Simulation summary

Mo2CoMg2O5 in C2/m, #12 by r2SCAN+U -> total spin moment 0.25 μB per formula unit
Pd2DyP2 in I4/mmm, #139 by r2SCAN (remark: 4f moments left out) -> total spin moment 0.00 μB per formula unit
MnTiSi in Pnma, #62 by PBE (remark: other calculations of this phase find no net moment) -> total spin moment 1.40 μB per formula unit
MnBi2Tl3Te6 in C2/m, #12 by r2SCAN+rVV10 -> total spin moment 4.24 μB per formula unit
SrLiN in P4_2/mmc, #131 by rev-vdW-DF2 -> total spin moment 0.00 μB per formula unit
Ir4Fe in R-3m by r2SCAN (remark: doubtful: two programs disagree under PBEsol; another spin order may be lower) -> total spin moment 3.13 μB per formula unit
arsenopyrite-type RhP2 in P21/c by r2SCAN -> total spin moment 0.00 μB per formula unit
SBr3Cl in I-43m, #217 by r2SCAN+rVV10 -> total spin moment 0.00 μB per formula unit
MnSn4Te5 in I4 by PBEsol (remark: other calculations of this phase find no net moment) -> total spin moment 5.0 μB per formula unit
Co2Mo3Si3 in Pm, #6 by r2SCAN (remark: the magnetic order is undecided) -> total spin moment 0.00 μB per formula unit
NbSbHTe in R3m by PBE -> total spin moment 0.00 μB per formula unit
CrAg2F6 in P-1, #2 by r2SCAN+U -> total spin moment 2.00 μB per formula unit
V3ScO9 in P2_1/m, #11 by HSE06 -> total spin moment 0.00 μB per formula unit
NbK2I4F2 in I4/mmm, #139 by r2SCAN+rVV10 -> total spin moment 0.00 μB per formula unit
AcGeTe6 in Cm, #8 by r2SCAN+D4 -> total spin moment 0.00 μB per formula unit
L12 Pd3Cr by r2SCAN -> total spin moment 0.00 μB per formula unit